Computed values

Li2TlAlSe4 (lithium thallium aluminum selenide) in I-4, tetragonal (-2% (001) biaxial strain) was studied in MS2, where its energy relative to the unstrained cell equals 2.560 meV/atom and its mean in-plane stress, positive in tension equals -0.813 GPa.